Calculated properties

According to r2SCAN+rVV10, MgTe(11-20) grown on WO3(001) has a work of separation of 0.94 J m⁻², a minimum atom–atom distance between film and substrate of 1.96 Å and an interfacial dipole shift of -0.51 eV.

At the a dielectric-dependent hybrid+SOC level, Ba0.5Sr0.5ZrO3/PbHf0.25Sn0.75O3 on BaSnO3(001) shows a valence-band edge of Ba0.5Sr0.5ZrO3 above that of PbHf0.25Sn0.75O3 of -0.802 eV, a calculated bandgap of Ba0.5Sr0.5ZrO3 of 5.492 eV and a calculated bandgap of PbHf0.25Sn0.75O3 of 3.433 eV.

At the r2SCAN level, YIr4Si2 in P4_2/mnm, #136 shows a mean atoms-in-molecules (AIM) basin volume for Y of 14.0 Å3, a mean atoms-in-molecules (AIM) basin volume for Ir of 18.8 Å3 and a mean atoms-in-molecules (AIM) basin volume for Si of 10.2 Å3.

According to r2SCAN, Er-211 (BaEr2CuO5) has an elastic constant C44 of 63.7 GPa, an elastic constant C55 of 98.2 GPa and an elastic constant C66 of 58.7 GPa.

According to r2SCAN+U, InCrTaO6 in P4_2nm, #102 has a Cr-projected spin moment magnitude from a calculation with spin-orbit coupling of 1.78 Bohr magnetons and a net spin moment μ_S from a spin-orbit calculation of 2.00 μB per formula unit.

At the r2SCAN level, Y2CoIrAl4 in Amm2, #38 shows a Fermi-level DOS including spin-orbit effects of 0.63 per eV per atom and a cohesive energy E_c including the spin-orbit interaction of 4.90 eV/atom.

According to r2SCAN+rVV10 with HSE06 band edges, PdCoO2(01-15)/CaS(100) (remark: this method failed a lab check: a barrier's change between two metals on one substrate) has an electron barrier height of 1.55 eV and a hole barrier height of 1.84 eV.

At the M05-2X level, the Va_F[0] defect in PbBiO2F in P2_1/m, #11 (30-atom supercell) (remark: doubtful: a missing or small moment may come from starting with too little spin, or none) shows a calculated largest eigenvalue gap in the neighborhood of the Fermi level of 4.098 eV, a calculated gap between the highest occupied and lowest unoccupied levels of 0.000 eV, a net magnetic moment of the simulation cell (spin only) of 0.000 Bohr magnetons and a largest single-site spin moment (m_max) of 0.000 Bohr magnetons.

At the HSE06 level, the Au_Cu defect (next to 8 Al, 4 Cu and 2 Ni) in PtNi2Cu3Al6 in Fmm2, #42 (1 of 6 replaced) shows a DOS within ~0.4 eV of E_F of 0.184 states/eV per atom.

At the r2SCAN+rVV10 with dielectric-dependent hybrid r2SCAN band edges level, AgI(110) with a CdTe(110) overlayer (remark: not checked against measurements) shows a valence-band edge of CdTe above that of AgI of 0.57 eV and a conduction-band edge of CdTe above that of AgI of -0.79 eV.

At the PBEsol+DMFT at 600 K with a fixed double counting level, Mn5Si3-type Cr5Si3 (double counting: fixed, bands: pbesol, kelvin: 600) shows a proportion of states on the magnetic ions at the poorer edge of the DMFT band gap, defined as 0 if the gap is absent or set by a broad band of 0.00 %.

At the r2SCAN+rVV10 level, CsRb3I4 in Cmmm, #65 shows an electron DOS mass m_de of 0.34 mₑ, an effective density of states for electrons at T = 300 K of 5.1e+18 per cm³, an energy offset of the second conduction band from the first of 0.49 eV, an effective mass of holes of 2.5 mₑ, a m_h* (DOS) of 4.7 mₑ and an effective density of states in the valence band at 300 K of 2.6e+20 per cm³.